Task: estimate the HSE06 + SOC result for hole-type charge carriers in ZnMg2N2 (space group C2/m).
Answer: Seebeck coefficient at 600 K (doping 1e+18 per cm³) 810 μV/K, Seebeck coefficient at 600 K (doping 1e+19 per cm³) 611 μV/K, Seebeck coefficient at 600 K (doping 1e+20 per cm³) 413 μV/K and Seebeck coefficient at 600 K (doping 1e+21 per cm³) 214 μV/K

Task: estimate the r²SCAN result for barium orthovanadate (space group R-3m).
Answer: highest polar longitudinal frequency 935 cm-1

Task: estimate the r2SCAN+rVV10 result for the (01-12) InBiTe2 surface (space group R3m) (Te-terminated, with Bi, Te and In beneath and, on the other side, In-terminated, with Te beneath).
Answer: mean surface energy 0.40 J/m² and mean tensile surface stress averaged over directions 0.2 N/m

Q: What does r2SCAN+U and HSE06 give for YScCr2O6 (space group R3)?
A: The elastic constant (C11) is 342 GPa, the elastic constant (C12) is 167 GPa, the elastic constant (C13) is 121 GPa, the elastic constant (C33) is 207 GPa, the elastic constant (C44) is 106 GPa and the elastic constant (C14) is -12.1 GPa.

Q: What does r²SCAN give for CaIr6Si4 (space group P-6m2)?
A: The shear modulus is 111 GPa and the Young's modulus is 289 GPa.

Task: estimate the r²SCAN result for Li2MnPtO6 (space group C2).
Answer: states at the Fermi level 0.22 per eV per atom

Task: estimate the HSE result for the (110) surface of FrTlCl3 (space group Fm-3m) (7.8 Å film).
Answer: surface energy 0.1 J/m2

Q: What does r2SCAN+rVV10 give for ScHBrCl (space group P6_3mc)?
A: The mean phonon frequency (Sc) is 235 cm-1, the mean phonon frequency (H) is 1119 cm-1, the mean phonon frequency (Br) is 134 cm-1 and the mean phonon frequency (Cl) is 193 cm-1.

Q: What does r²SCAN give for Ga3In3Mg4 (space group I-43d)?
A: The field gradient Vzz (Mg) is 1.03 ×10²¹ V/m², the field gradient's asymmetry (Mg) is 0.00, the quadrupole coupling size (Mg) is 4.96 MHz, the highest NQR line (Mg) is 1.49 MHz, the field gradient Vzz (In) is -5.58 ×10²¹ V/m² and the field gradient's asymmetry (In) is 0.00.

Q: What does r²SCAN give for Cr5Bi6Se16 (space group P-1)?
A: The net moment is 0.6 μB/atom.

Q: What does HSE give for CuF3 (space group Im-3)?
A: The electronic permittivity is 4.15, the refractive index is 2.04, the birefringence is 0.000, the reflectance below the gap is 0.116 and the electronic polarisability is 5.70 Å³ per formula unit.

Q: What does r²SCAN give for Eu2ZnP2 (space group Cmc21)?
A: The bulk modulus is 55 GPa.

Q: What does r²SCAN give for dilute-limit Sb incorporation in PtNiSi2 (space group P2_1/m) (remark: it replaces Si; with a chemical potential of -0.37 eV for the replaced atom)?
A: The heat of solution from its element is 1.00 eV.

Q: What does r²SCAN give for CoSi2 on top of Si(001), with Be segregated at the interface?
A: The interface energy is 1.29 J/m².

Task: estimate the r²SCAN result for Y4N2Se2S (space group C2/m) (T/K = 300).
Answer: cubic forces at classical thermal displacements percent of harmonic 15, four phonon percent of heat carrying phonons scattering 8 and tunnelling percent of conductivity 2

Task: estimate the r2SCAN+rVV10 result for amorphous ZrO2-TiO2 (molar ratio 77:23) (remark: a learned potential made the glass).
Answer: mean Born charge (O) -2.59 e, mean Born charge (Ti) 4.82 e and mean Born charge (Zr) 5.28 e

Q: What does HSE give for anti-litharge copper monoiodide?
A: The calculated band gap is 2.9 eV.
Measurements on CuI (cubic (Td)) find a band gap of 3.12 eV (single crystal, direct).

Q: What does r²SCAN give for BiGa8As7 (space group F-43m)?
A: The specific heat at 300 K is 0.291 J/(g K).

Task: estimate the r²SCAN result for AlFeY (space group Amm2).
Answer: magnetisation 0.15 T and spin polarisation at Fermi level 10 %
When AlFeY (MgZn2 type, P63/mmc) is measured, the saturation moment per atom is 0.033 μB.

Task: estimate the r2SCAN+rVV10 result for TaSeS (space group P3m1).
Answer: unscreened plasma energy of free electrons 4.52 eV, least unscreened plasma energy over polarisations 1.93 eV, lowest plasmon 21.31 eV, interband onset 0.51 eV, plasmonic quality −ε1/ε2 at 633 nm 0.32 and sunlight absorbed by an opaque piece 54 %

Task: estimate the r²SCAN result for AuTa3Sr (space group Pmma).
Answer: net moment 0.0 μB/atom

Task: estimate the GGA-PBEsol result for W2TiTa (space group Pmma) (superlattice, 2/2 stacking).
Answer: volume 16 Å³/atom

Task: estimate the r2SCANh result for CuNa2TlO2 (space group I4mm).
Answer: calculated smallest direct gap 0.775 eV

Task: estimate the r2SCAN shifted to the HSE06 gap + SOC result for Li3Mg5PbSb3 (space group R3m).
Answer: calculated onset above band gap 0.90 eV, onset of direct absorption at 10 per μm 2.03 eV, direct absorption at 589 nm 13 per μm and efficiency of an ideal solar cell 0.5 μm thick by direct absorption 1.6 %